Calculated properties

compound & space group & functional & mean electron effective mass [electron masses] \\
\hline
Li2Sn2S3 & C2/m & r2SCAN & 0.32 \\